Computed values

- Ca₄GaTaO₈ (space group Cmmm, orthorhombic): PBEsol (remark: doubtful) electron effective mass 1.26 m₀
- Zn₂PdF₈ (space group C2/m, monoclinic): r2SCAN hole effective mass at 4° from [10−1] 2.8 m₀, hole effective mass along b 4.6 m₀, effective mass of holes at 20° to the ab-plane normal 5.2 m₀
- FePd₈Zn₂ (space group Immm, orthorhombic): r2SCAN mean Fe Bader volume 10.7 Å³, mean Pd Bader volume 16.3 Å³, mean Zn Bader volume 10.7 Å³
- C₂₈H₁₆Cu₂F₈N₂O₁₀ (space group P-1, triclinic): r2SCAN+rVV10 shortest Cu–O bond length 1.93 Å
- RuPdIn₂ (space group P4/mmm, tetragonal): r2SCAN computed energy gap 0.00 eV
- Y3MgAu4 (space group R-3m): r2SCAN lightness in the CIE L*a*b* color space 76, color coordinate a* 7, b* coordinate in CIELAB colour space 13, chroma (C*_ab) 15
- Ce₃ReN₆ (space group Cmc2₁, orthorhombic): HSE06 computed band gap in one spin channel 2.74 eV
- NH₄AgCl₃ (space group P-4m2, tetragonal): r2SCAN intraband plasma frequency 3.30 eV, root mean square (RMS) electron velocity on the Fermi surface 6.68 ×10⁵ m/s, product of resistivity and mean free path 30.2 ×10⁻¹⁶ Ω m², minimum unscreened plasma frequency 3.26 eV, largest principal plasma frequency 3.39 eV, ρλ product along the best axis 29.4 ×10⁻¹⁶ Ω m²
- Ca₂P₂O₇ (space group P2₁/c, monoclinic): r2SCAN hole effective mass along b 6.2 m₀, m_h at 6° to [100] 13 m₀, effective mass of holes at 6° to the ab-plane normal 41 m₀
- Gd2GeO5 (space group Pnma): r2SCAN vibrational Helmholtz energy A_vib at 50 K 63 meV atom⁻¹, vibrational Helmholtz energy A_vib at 100 K 61 meV atom⁻¹, vibrational Helmholtz energy A_vib at 200 K 51 meV atom⁻¹, vibrational Helmholtz energy A_vib at 298 K 34 meV atom⁻¹, vibrational Helmholtz energy A_vib at 600 K -57 meV atom⁻¹, vibrational Helmholtz energy A_vib at 1000 K -233 meV atom⁻¹
- ZrP₂O₇ (space group P2₁/c, monoclinic): r2SCAN energy above the convex hull 0.0 meV atom⁻¹, cohesive energy (E_coh) 6.09 eV per atom, volumetric mass density 2.93 g/cm³ [experiment: ZrP2O7 (cubic, Pa-3): density 3.135 g/cm³]
- CrRh₄ (space group I4/m, tetragonal): PBEsol incompressibility 260 GPa
- Hf₃Co₄Zn (space group R-3m, rhombohedral): r2SCAN maximum ρλ over the transport axes 19.1 ×10⁻¹⁶ Ω m², transport spin polarization 77 %
- ordered ScTe₀.₅S₀.₅ (space group R3m, rhombohedral): r2SCAN+SOC average volume per atom 21.1 Å3/atom
- Ba₃ZnNb₂O₉ (space group P-3m1, trigonal): r2SCAN dimensionless Fröhlich coupling strength for electrons 2.83, binding energy of the electron polaron 204 meV, hole Fröhlich parameter α_h 3.54, stabilisation energy of the hole polaron 258 meV, ⟨ħω_LO⟩ 69 meV
- β-K2SO4-type Cs₂ZnCl₄: r2SCAN+rVV10 m_e*[100] 0.43 m₀, effective mass of electrons along the crystallographic c axis 0.43 m₀, electron m* (∥ b) 0.44 m₀
- DyPt2Ge2 (space group P4/nmm): r2SCAN intraband plasma frequency 4.78 eV, root mean square (RMS) electron velocity on the Fermi surface 5.50 ×10⁵ m/s, product of resistivity and mean free path 12.7 ×10⁻¹⁶ Ω m², minimum unscreened plasma frequency 3.34 eV, largest principal plasma frequency 5.36 eV, ρλ product along the best axis 10.2 ×10⁻¹⁶ Ω m²
- RuRh2Pd (space group P4/mmm): PBEsol average volume per atom 13.7 Å3/atom
- Li₂ZrTeO₆ (space group R3, rhombohedral), electron transport: HSE06 + SOC thermopower S with 1e+18 carriers/cm³ at 600 K -646 uV/K, thermopower S with 1e+19 carriers/cm³ at 600 K -448 uV/K, thermopower S with 1e+20 carriers/cm³ at 600 K -255 uV/K, thermopower S with 1e+21 carriers/cm³ at 600 K -96 uV/K
- ordered Hf₀.₇₅Ti₀.₂₅SnO₃ (space group R-3, rhombohedral): r2SCAN incompressibility 31 GPa
- Cs₂Bi₆O₃S₆Cl₂ (space group C2/m, monoclinic): r2SCAN+rVV10 average volume per atom 24.8 Å3/atom
- PrB3O6 (space group C2/c): r2SCAN modulus of rigidity (G) 59.7 GPa, modulus of elasticity in tension 156 GPa, Poisson ratio (ν) 0.31, volumetric mass density 4.33 g/cm³, bulk modulus 125 GPa, universal elastic anisotropy index 3.2
- V₄W₃Ru (space group Pmmm, orthorhombic): r2SCAN real permittivity ε′ at 633 nm -3.3, imaginary part of the dielectric function at 633 nm 32
- chalcopyrite CdSnP₂ (space group I-42d, tetragonal), (001) facet: the study of adsorption in HSE06+D4 (starting from r2SCAN+rVV10's structures) ΔE_ads(CO) at the HSE06-D4 level -0.32 eV
- AgBiF₄ (space group P4/mmm, tetragonal), point defect Ag_Bi: HSE06 (remark: further charges may be stable) (−/2−) CTL above the VBM 0.94 eV, (−/2−) CTL below the CBM 2.87 eV
- C₂₇H₂₀Br₂O₃ (space group P1, triclinic): r2SCAN+rVV10 energy above the convex hull 210 meV atom⁻¹, cohesive energy (E_coh) 5.21 eV per atom, volumetric mass density 1.68 g/cm³
- C4H10Cl4S2Te (space group P21): r2SCAN+rVV10 EFG tensor eigenvalue V_zz for Te -5.86 ×10²¹ V/m², Te quadrupolar asymmetry parameter η_Q 1
- CaCu₂SiS₄ (space group I-42m, tetragonal): AK13 computed minimum vertical band gap 3.027 eV
- YMoN₃ (space group Cmcm, orthorhombic), for T = 600 K: r2SCAN frequency at 50% cumulative lattice thermal conductivity for 100 nm grains 112 1/cm, frequency at 90% cumulative lattice thermal conductivity for 100 nm grains 515 1/cm
- KSn₂Cl₅ (space group I4/mcm, tetragonal), (001) facet, a half layer of Sn₂Cl termination above 2 Cl, from the bulk band edges: HSE06 surface IP 6.50 eV
- CoTeBr (space group P3m1, trigonal), in the RhTeBr lattice: LDA computed minimum vertical band gap 0.569 eV
- Ni3Cu4Au2 (space group C2/m): r2SCAN intraband plasma frequency 4.86 eV, root mean square (RMS) electron velocity on the Fermi surface 4.68 ×10⁵ m/s, product of resistivity and mean free path 11.7 ×10⁻¹⁶ Ω m², minimum unscreened plasma frequency 4.44 eV, largest principal plasma frequency 5.21 eV, ρλ product along the best axis 10.6 ×10⁻¹⁶ Ω m²